DFT results

lithium calcium silicate (Li2CaSiO4) (I-42m) by r2SCAN meta-GGA → average self-force constant of Li 88 N/m, average self-force constant of Ca 126 N/m, average self-force constant of Si 734 N/m, average self-force constant of O 271 N/m
Ba2PtGaO6 (R-3m) by r2SCAN meta-GGA → electronic density of states at the Fermi level N(EF) 0.40 per eV per atom
zinc telluride (ZnTe), Te antisite on the Zn site by r²SCAN+rVV10 with HSE06 band edges → E_ZPL (hole capture, initial charge -1) 1.22 eV, dFC (hole capture, initial charge state -1) 0.52 eV, avg. phonon energy (h⁺ capture at q = -1) 9 meV, lower bound on the Huang–Rhys factor S for hole capture in charge state -1 58.4, classical energy barrier for hole capture by multiphonon emission at charge -1 0.24 eV, peak emission energy Eem for hole capture at charge -1 (if radiative) 0.70 eV
LaRu3Si2 (P6/mmm), neutral missing La atom, La-rich chemical potentials by r2SCAN meta-GGA → energy of formation 4.67 eV